DFT results

According to rVV10, PtS$_{3}$TeZr in #156 (biaxially strained by -1% in the (0001) plane) (remark: without LO-TO splitting) has a top optical phonon of 312 cm⁻¹.
According to DFT (r2SCAN), HK$_{2}$S$_{4}$SbZn in #2 (remark: without LO-TO splitting) has a top optical phonon of 2651 cm⁻¹.
At the hybrid DFT (HSE06) level, AuBaGaZn$_{2}$ in #107 (remark: without LO-TO splitting) shows a top optical phonon of 176 cm⁻¹.
According to MACE-MPA-0 (machine-learned potential), Hf4NiZn in Cmmm (remark: without LO-TO splitting) has a top optical phonon of 161 cm⁻¹.
According to DFT (r2SCAN), Hg$_{2}$Mg$_{2}$S$_{5}$Zn in #160 (remark: without LO-TO splitting) has a top optical phonon of 390 cm⁻¹.
According to r2SCAN+U+rVV10, CsFeI$_{3}$ in #15 (remark: without LO-TO splitting) has a top optical phonon of 181 cm⁻¹.
At the PET-OMat-S+D3(BJ) (machine-learned potential) level, Ag2ZnSiTe4 in I-4 (remark: without LO-TO splitting) shows a top optical phonon of 336 cm⁻¹.
According to DFT (r2SCAN), SrSeO4 in Cmcm (remark: without LO-TO splitting) has a top optical phonon of 895 cm⁻¹.